compound & symmetry & theory & result \\
\hline
trigonal magnesium orthosilicate & P-3m1 & PBEsol & unit cell volume (14 atoms) 146.4 Å³ \\
rhombohedral MoSTe & R3m & PBE+D3(BJ) & unit cell volume (hexagonal axes) 183.2 Å³; number of formula units Z 3 \\
triclinic magnesium pyroarsenate & P-1 & PBEsol & volume of the unit cell (Z = 2) 263.1 Å³; volume per atom 11.96 Å³ \\
GeTiO3 & Pm-3m & r2SCAN+rVV10 & unit cell volume 57.08 Å³; number of atoms in the cell 5 \\
triclinic FeCu$_{3}$GeS$_{5}$ & P1 & r2SCAN & unit-cell volume (Z = 1) 182.2 Å³ \\
orthorhombic InBAsP & I2$_{1}$2$_{1}$2$_{1}$ & PBE & unit cell volume (16 atoms) 310.4 Å³; volume per atom 19.40 Å³ \\
wurtzite ZnO & P63mc & rigid-ion Morse (force field) & cell volume 46.52 Å³; number of atoms in the cell 4; volume per atom 11.63 Å³ \\
rhombohedral ThYP$_{2}$ & R-3m & r2SCAN & conventional cell volume (hexagonal axes) 289.1 Å³; number of atoms in the cell 12 \\
Ta2MoMnRu2 & I4mm & r2SCAN & volume of the unit cell (Z = 4) 358.3 Å³ \\
orthorhombic MgP$_{2}$ & Cmce & TM & unit cell volume 658.1 Å³; number of atoms in the cell 36 \\
monoclinic In$_{2}$Ca$_{3}$As$_{4}$ & C2/m & PET-OMat-S (machine-learned potential) & volume of the unit cell 472.1 Å³; number of formula units Z 2 \\
rhombohedral In$_{3}$GaAs$_{4}$ & R3m & PBEsol & volume of the conventional unit cell (hexagonal axes, 24 atoms) 657.0 Å³ \\